DFT results

When NbGaCl₆ in R3̄, no. 148 is calculated with optB88-vdW, the unit cell volume (hexagonal axes) is 639.6 Å³ and the number of formula units Z is 3.

We ran PET-OMAD-S+D3(BJ) (machine-learned potential) on Mg3AlGaSe6 in R3m and found that its unit cell volume (hexagonal axes, Z = 3) is 770.2 Å³ and its volume per atom is 23.34 Å³.

We ran r2SCAN on Ca₃Sn in P6₃/mmc, no. 194 and found that its unit cell volume is 249.3 Å³ and its number of formula units Z is 2.

We ran PET-OMat-S (machine-learned potential) on HfSnSe₄ in P4̄m2, no. 115 and found that its unit cell volume (6 atoms) is 154.1 Å³.

When Hf₃TiO₈ in P1̄, no. 2 is calculated with r2SCAN, the unit cell volume is 267.1 Å³ and the number of formula units Z is 2.

When In₈GaBi₂ in Immm, no. 71 is calculated with PBEsol, the unit cell volume is 588.9 Å³, the number of atoms in the cell is 22 and the volume per atom is 26.77 Å³.

We ran HSE06 on L10 MnPd in P4/mmm, no. 123 and found that its unit cell volume is 31.17 Å³ and its number of formula units Z is 1.

When CsNaS in P42/mmc is calculated with PBEsol, the unit cell volume is 212.8 Å³ and the number of formula units Z is 2.

We ran r²SCAN+rVV10 on LiSbO₂ in P3m1, no. 156 (remark: doubtful: it relaxed to a cell whose proportions differ from the given one's by over 8%) and found that its unit cell volume is 63.38 Å³ and its number of atoms in the cell is 4.

We ran r²SCAN+rVV10 on vacancy-ordered double perovskite Tl2ZrCl6 in Fm-3m and found that its unit cell volume (Z = 4) is 976.3 Å³ and its volume per atom is 27.12 Å³.

When C₁₁H₈FeN₄O₇ in P1̄, no. 2 is calculated with r²SCAN+rVV10, the unit cell volume is 696.3 Å³, the number of atoms in the cell is 62 and the volume per atom is 11.23 Å³.

We ran PBEsol on Na3Ga3(TeO6)(AsO4)2 in P321 and found that its unit cell volume is 296.9 Å³ and its number of formula units Z is 1.